{"compound": "Au1 La2 Rh2", "space_group": "P2/m", "method": "GGA-PBEsol", "conventional cell volume [Å³]": 110.7, "number of formula units Z": 1}
{"compound": "Hg1 O2 Zn1", "space_group": "C2/c", "method": "r²SCAN", "cell volume V [Å³]": 211.2, "number of formula units Z": 4}
{"compound": "Ga4BSb5", "space_group": "Imm2", "method": "BLYP", "volume of the conventional unit cell (Z = 2) [Å³]": 593.2}
{"compound": "Hf1 O8 Ti2 Zr1", "space_group": "C222", "method": "PET-OMat-S (machine-learned potential)", "volume of the unit cell (24 atoms) [Å³]": 313.0}
{"compound": "PtO8ICl", "space_group": "R3", "method": "rVV10", "unit-cell volume (hexagonal axes) [Å³]": 488.7, "number of atoms in the cell": 33}
{"compound": "AgNO3", "space_group": "P21212", "method": "PET-OMAD-S (machine-learned potential)", "unit cell volume [Å³]": 129.7, "number of atoms in the cell": 10}
{"compound": "Cu1 In1 O1", "space_group": "Cmme", "method": "MACE-MPA-0 (machine-learned potential)", "cell volume [Å³]": 211.9, "number of formula units Z": 4}
{"compound": "Cu2HgSiS2Se2", "space_group": "Fmm2", "method": "PET-OMAD-S (machine-learned potential)", "unit-cell volume [Å³]": 650.5, "number of atoms in the cell": 32}
{"compound": "FeHfF6", "space_group": "R-3", "method": "GGA-PBEsol", "conventional cell volume (hexagonal axes, Z = 3) [Å³]": 391.2, "volume per atom [Å³]": 16.30}
{"compound": "Al4Ga2SbAs5", "space_group": "R3", "method": "DFT-LDA", "unit cell volume (hexagonal axes, Z = 3) [Å³]": 837.0}
{"compound": "Li1 Lu2 Na1 O4", "space_group": "R-3m", "method": "HSE", "unit cell volume (hexagonal axes) [Å³]": 297.6, "number of formula units Z": 3}
{"compound": "Ge1 O4 Sn1", "space_group": "I-4m2", "method": "GGA-PBE", "volume of the conventional unit cell [Å³]": 150.9, "number of formula units Z": 2, "volume per atom [Å³]": 12.58}
{"compound": "aluminate sodalite Ca4Al6WO16", "space_group": "I-43m", "method": "B3LYP", "cell volume V (54 atoms) [Å³]": 835.9}
{"compound": "B2 Ir2 K1", "space_group": "I4/mmm", "method": "r²SCAN", "unit cell volume [Å³]": 182.1, "number of atoms in the cell": 10}
{"compound": "Co1 Ga1 S3", "space_group": "Cmc21", "method": "r2SCAN+rVV10", "cell volume V [Å³]": 410.4, "number of formula units Z": 4, "volume per atom [Å³]": 20.52}
{"compound": "C4 Ca1 N4 Pb1 S4", "space_group": "C2", "method": "r²SCAN", "volume of the unit cell [Å³]": 508.7, "number of atoms in the cell": 28}
{"compound": "ferroelectric LiTaO3", "method": "r²SCAN", "conventional cell volume (hexagonal axes) [Å³]": 315.3, "number of atoms in the cell": 30}
{"compound": "Mn4 Ru1 Zr5", "space_group": "P4/mmm", "method": "GGA-PBEsol", "cell volume V (Z = 1) [Å³]": 159.0}
{"compound": "ZrSi2-type HfGe2", "method": "optB88-vdW", "conventional cell volume [Å³]": 223.7, "number of formula units Z": 4}
{"compound": "Hf2Al4C5", "space_group": "P63mc", "method": "r²SCAN", "conventional cell volume [Å³]": 260.0, "number of formula units Z": 2}
{"compound": "Ge1 La6 Pb2", "space_group": "Amm2", "method": "SevenNet-0 (machine-learned potential)", "remark": "doubtful", "unit cell volume (Z = 2) [Å³]": 606.8, "volume per atom [Å³]": 33.71}
{"compound": "Be2Zn2Se3Te", "space_group": "R3m", "method": "rSCAN", "unit cell volume (hexagonal axes, 24 atoms) [Å³]": 512.7, "volume per atom [Å³]": 21.36}
{"compound": "N6 Nb5 Ta1", "space_group": "P-6", "method": "MACE-MPA-0 (machine-learned potential)", "unit cell volume [Å³]": 138.0, "number of formula units Z": 1}
{"compound": "Mg1 O3 Sn1", "space_group": "Pnma", "method": "rigid-ion Morse (force field)", "unit cell volume [Å³]": 221.1, "number of atoms in the cell": 20}